First-principles data

compound  space group  method  result
LiFePdF$_6$  #163  r2SCAN  unit cell volume (18 atoms) 202.7 Å³; volume per atom 11.26 Å³
RbCdAuS$_2$  #54  r2SCAN  conventional cell volume (20 atoms) 554.6 Å³; volume per atom 27.73 Å³
hexagonal La2O3  P-3m1  r2SCAN+rVV10  volume of the unit cell (5 atoms) 81.20 Å³
CrB-type niobium monoboride  #63  PBE  cell volume V (8 atoms) 91.95 Å³
Ta3NbRu2  Cmmm  r2SCAN  volume of the unit cell 195.7 Å³; number of atoms in the cell 12
TaNbRu$_3$  #107  PBEsol  unit cell volume (10 atoms) 153.2 Å³
AlICl4  C2  rev-vdW-DF2  unit cell volume (12 atoms) 374.9 Å³
Ti$_2$Mo$_2$N$_3$  #139  PET-OMat-S (machine-learned potential)  cell volume V (14 atoms) 150.4 Å³; volume per atom 10.75 Å³
Lu$_2$Ni$_3$Si$_5$  #72  PBE  volume of the conventional unit cell (40 atoms) 587.9 Å³
FeB-type TiSi  Pnma  SevenNet-0 (machine-learned potential)  unit cell volume (Z = 4) 119.6 Å³; volume per atom 14.95 Å³
LiFe$_2$NbO$_6$  #60  r2SCAN  volume of the unit cell (Z = 4) 445.6 Å³
Y$_3$Ag$_3$In$_8$  #71  r2SCAN  conventional cell volume 656.3 Å³; number of atoms in the cell 28